Computed values

Calculations on orthorhombic Mg$_6$PtIn$_3$ in Pnnm with r2SCAN yield an absorptive part of the interband relative permittivity at 3 eV of 7.9 and an absorptive part of the interband relative permittivity at 5 eV of 2.3.
With r2SCAN, we obtain for tetragonal Nb$_2$AuGa in P4/mmm an absorptive part of the interband relative permittivity at 3 eV of 15 and an absorptive part of the interband relative permittivity at 5 eV of 13.